Simulation summary

compound  symmetry  system  method  linear thermal expansivity at 300 K by molecular dynamics using a universal machine-learned force field [×10⁻⁶ K⁻¹]
SrZnBiSb (strontium zinc bismuth antimonide)  I4/mmm  temperature: 800  PET-MAD, by classical dynamics at 300 K  23.3